| Crystal | Symmetry | Method | Result |
|---|---|---|---|
| Zr2TiC | P63/mmc | PET-OMat-S (machine-learned potential) | volume of the unit cell 139.5 Å³; number of atoms in the cell 8 |
| Ni$_2$PdRuSi$_2$ | P4mm | HSE06 | cell volume (Z = 1) 72.61 Å³ |